{"formula": "K₃AlGa₂Sb₃H₃", "sg": "Cm, #8", "xc": "MACE-MPA-0+D3(BJ) (machine-learned potential)", "volume of the unit cell [Å³]": 592.3, "number of atoms in the cell": 24}
{"formula": "Sn₄O₇Te", "sg": "Pmm2, #25", "xc": "PBEsol", "volume of the unit cell [Å³]": 181.9, "number of atoms in the cell": 12}
{"formula": "CsCaPO4", "sg": "P31c", "xc": "r2SCAN+rVV10", "volume of the unit cell [Å³]": 263.5, "number of formula units Z": 2}
{"formula": "MgSnSi2O7", "sg": "C2", "xc": "MACE-MPA-0 (machine-learned potential)", "volume of the unit cell [Å³]": 255.9, "number of formula units Z": 2, "volume per atom [Å³]": 11.63}
{"formula": "Au₃I₅", "sg": "I4/m, #87", "xc": "r2SCAN+D4", "volume of the unit cell (16 atoms) [Å³]": 565.8, "volume per atom [Å³]": 35.36}
{"formula": "K₉Co₇O₁₆", "sg": "P2, #3", "xc": "HSE06", "volume of the unit cell (Z = 1) [Å³]": 521.9}
{"formula": "LaYNi₄", "sg": "P4/nmm, #129", "xc": "r²SCAN", "volume of the unit cell [Å³]": 210.2, "number of formula units Z": 2, "volume per atom [Å³]": 17.52}
{"formula": "NbWSe₂Te₂", "sg": "P3m1, #156", "xc": "r2SCAN+rVV10", "volume of the unit cell [Å³]": 143.9, "number of formula units Z": 1, "volume per atom [Å³]": 23.98}
{"formula": "TaNbCo₂Ag₄", "sg": "P-4m2, #115", "xc": "OFR2", "volume of the unit cell [Å³]": 119.6, "number of atoms in the cell": 8}
{"formula": "KSe (dipotassium diselenide)", "sg": "P6₃/mmc, #194", "xc": "optPBE-vdW", "volume of the unit cell [Å³]": 276.4, "number of atoms in the cell": 8}
{"formula": "TlInPd2F6", "sg": "Fm-3m", "xc": "SevenNet-0 (machine-learned potential)", "volume of the unit cell (40 atoms) [Å³]": 648.1, "volume per atom [Å³]": 16.20}
{"formula": "Ti₅CrSn₂O", "sg": "Cm, #8", "xc": "SevenNet-0 (machine-learned potential)", "remark": "doubtful: it relaxed to a cell whose proportions differ from the given one's by over 8%", "volume of the unit cell (18 atoms) [Å³]": 284.6}
{"formula": "ZrMoSe₄", "sg": "Cm, #8", "xc": "GFN1-xTB (tight binding)", "volume of the unit cell (Z = 2) [Å³]": 263.7, "volume per atom [Å³]": 21.98}
{"formula": "NaScH₄", "sg": "Cmcm, #63", "xc": "r²SCAN", "volume of the unit cell [Å³]": 282.3, "number of formula units Z": 4}
{"formula": "Ge₃Sn₃N₈", "sg": "P-6, #174", "xc": "PBEsol", "remark": "doubtful", "volume of the unit cell [Å³]": 201.0, "number of formula units Z": 1}
{"formula": "Zr₃SiC₂", "sg": "P6₃/mmc, #194", "xc": "r²SCAN", "volume of the unit cell (Z = 2) [Å³]": 182.5}